{"formula": "Pd2P", "sg": "Fm-3m", "xc": "PET-OMat-S (machine-learned potential)", "volume of the unit cell (12 atoms) [Å³]": 187.9}
{"formula": "Sc2Te3", "sg": "R-3c", "xc": "OFR2", "unit cell volume (hexagonal axes, 30 atoms) [Å³]": 888.1, "volume per atom [Å³]": 29.60}
{"formula": "Sc5Ag4Si", "sg": "P4/mmm", "xc": "HSE06", "volume of the conventional unit cell [Å³]": 197.6, "number of atoms in the cell": 10, "volume per atom [Å³]": 19.76}
{"formula": "KPaHf2N4", "sg": "R3m", "xc": "r2SCAN", "conventional cell volume (hexagonal axes) [Å³]": 342.5, "number of atoms in the cell": 24}
{"formula": "CsRbTiCl6", "sg": "F-43m", "xc": "SevenNet-0 (machine-learned potential)", "unit cell volume (36 atoms) [Å³]": 1134}
{"formula": "BaTiSi3O9", "sg": "P-6c2", "xc": "r2SCAN", "conventional cell volume (28 atoms) [Å³]": 375.5}
{"formula": "ZrSnSe2S2", "sg": "P-4", "xc": "r2SCAN", "conventional cell volume [Å³]": 376.2, "number of formula units Z": 2, "volume per atom [Å³]": 31.35}
{"formula": "Cs2PoBrCl5", "sg": "I4mm", "xc": "PET-MAD-S 1.6 (machine-learned potential)", "volume of the conventional unit cell [Å³]": 612.1, "number of formula units Z": 2}
{"formula": "PrPt", "sg": "Pnma", "xc": "r2SCAN", "volume of the conventional unit cell (Z = 4) [Å³]": 197.0}
{"formula": "Mg3Cd5Se2Te6", "sg": "R3m", "xc": "LDA", "volume of the unit cell (hexagonal axes) [Å³]": 1491, "number of atoms in the cell": 48}
{"formula": "RuPtAl2", "sg": "Pmmm", "xc": "HSE06", "cell volume (4 atoms) [Å³]": 54.33}
{"formula": "NaMn2FeO4", "sg": "Pmn21", "xc": "r²SCAN+U", "cell volume V [Å³]": 213.6, "number of formula units Z": 2}
{"formula": "TeMoO6", "sg": "Pmm2", "xc": "PBE", "unit cell volume (8 atoms) [Å³]": 112.6}
{"formula": "ScHf8TiN12", "sg": "C2/m", "xc": "r2SCAN", "cell volume V (44 atoms) [Å³]": 536.4}
{"formula": "SnGeS2", "sg": "Pmn21", "xc": "rev-vdW-DF2", "conventional cell volume (8 atoms) [Å³]": 181.4}
{"formula": "sillimanite (Al2SiO5)", "xc": "MACE-MPA-0+D3(BJ) (machine-learned potential)", "cell volume [Å³]": 337.1, "number of formula units Z": 4}
{"formula": "Nb2Ir2GaSb", "sg": "I-42d", "xc": "r2SCAN", "cell volume V [Å³]": 455.0, "number of atoms in the cell": 24}
{"formula": "SiGe7N16", "sg": "R-3", "xc": "PET-OMat-S (machine-learned potential)", "conventional cell volume (hexagonal axes) [Å³]": 626.9, "number of formula units Z": 3}
{"formula": "Ta6W5Nb", "sg": "Immm", "xc": "HSE06", "cell volume (24 atoms) [Å³]": 406.1}
{"formula": "Mg3Cd2Zn3Te8", "sg": "Cmm2", "xc": "PBEsol", "unit cell volume (32 atoms) [Å³]": 1006}
{"formula": "Hf4NiGa", "sg": "P4/mcc", "xc": "r2SCAN", "cell volume [Å³]": 224.6, "number of formula units Z": 2, "volume per atom [Å³]": 18.72}
{"formula": "ZrNbNO3", "sg": "P21", "xc": "MACE-MPA-0 (machine-learned potential)", "cell volume [Å³]": 141.8, "number of atoms in the cell": 12}
{"formula": "Sn3SeTe2", "sg": "P-3m1", "xc": "PET-OMAD-S (machine-learned potential)", "volume of the unit cell (6 atoms) [Å³]": 176.0, "volume per atom [Å³]": 29.34}
{"formula": "TiNb3Sn2C2", "sg": "P3m1", "xc": "r2SCAN", "unit cell volume (Z = 1) [Å³]": 125.5}